First-principles data

Within rSCAN, NbMoCN (P3m1) is found to have a volume of the conventional unit cell of 43.10 Å³, a number of atoms in the cell of 4 and a volume per atom of 10.77 Å³.
Ni2Co3RuSi4 (P2/m, monoclinic) was studied in GFN1-xTB (tight binding), where its unit cell volume equals 128.5 Å³ and its number of formula units Z equals 1.
MgFe6Ge6 (P6/mmm, hexagonal) was studied in PBE, where its volume of the unit cell equals 176.5 Å³, its number of atoms in the cell equals 13 and its volume per atom equals 13.58 Å³.
Within r2SCAN, Ta3B (Pmmm) is found to have a unit cell volume of 234.7 Å³ and a number of atoms in the cell of 16.